Task: estimate the BLYP result for haydeeite (Cu3Mg(OH)6Cl2).
Answer: unit cell volume (Z = 1) 212.8 Å³

Q: What does DFT-r2SCAN give for orthorhombic V12MoGe3 (No. 47)?
A: The unit cell volume (Z = 1) is 215.0 Å³ and the volume per atom is 13.44 Å³.

Q: What does PET-OMat-S (machine-learned potential) give for monoclinic Ca8CuNi3 (No. 6)?
A: The unit cell volume is 346.8 Å³ and the number of formula units Z is 1.

Task: estimate the DFT-PBE result for cubic LiBaLaTeO6 (No. 216).
Answer: unit cell volume (40 atoms) 525.7 Å³